formula & symmetry & method & remark & result \\
\hline
Cu2B2SeS3 & C2 & DFT-r2SCAN & signs depend on the cell's orientation & Pockels coefficient (r41) 0.26 pm/V; Pockels coefficient (r22) 0.08 pm/V \\
PKU-5 (Al4B6O15) & - & DFT-r2SCAN & signs depend on the cell's orientation & Pockels coefficient (r33) -0.95 pm/V; Pockels coefficient (r13) 0.79 pm/V; Pockels coefficient (r51) 0.69 pm/V; Pockels coefficient (r11) 0.51 pm/V; Pockels coefficient (r22) -0.12 pm/V; Pockels coefficient (r41) 0.04 pm/V \\
copper zirconium telluride Cu₄ZrTe₄ & I4̄2m & r²SCAN and r²SCAN+rVV10 & signs depend on the cell's orientation & Pockels coefficient (r63) 2.89 pm/V; Pockels coefficient (r41) 2.61 pm/V \\
InSbSe & Cm & r²SCAN and r²SCAN+rVV10 & signs depend on the cell's orientation & Pockels coefficient (r42) 1.32 pm/V; Pockels coefficient (r21) -0.80 pm/V; Pockels coefficient (r23) 0.65 pm/V; Pockels coefficient (r62) 0.08 pm/V \\
AgGeBO₄ & I4̄ & DFT-r2SCAN & signs depend on the cell's orientation & Pockels coefficient (r13) -1.00 pm/V; Pockels coefficient (r51) -0.97 pm/V; Pockels coefficient (r63) 0.85 pm/V; Pockels coefficient (r41) 0.24 pm/V \\
strontium indium gallium oxide Sr₂InGaO₅ & Cmc2₁ & DFT-r2SCAN & signs depend on the cell's orientation & Pockels coefficient (r23) 1.14 pm/V; Pockels coefficient (r33) -1.00 pm/V; Pockels coefficient (r42) 0.53 pm/V; Pockels coefficient (r51) -0.29 pm/V; Pockels coefficient (r13) -0.12 pm/V \\
Cu₃SbS₃ & P2₁2₁2₁ & DFT-r2SCAN & signs depend on the cell's orientation & Pockels coefficient (r41) 1.09 pm/V; Pockels coefficient (r63) 0.97 pm/V; Pockels coefficient (r52) 0.60 pm/V \\
barium magnesium bismuth antimonide BaMg₂BiSb & P3m1 & r²SCAN and r²SCAN+rVV10 & signs depend on the cell's orientation & Pockels coefficient (r33) 0.59 pm/V; Pockels coefficient (r13) -0.40 pm/V; Pockels coefficient (r22) 0.17 pm/V; Pockels coefficient (r51) 0.15 pm/V \\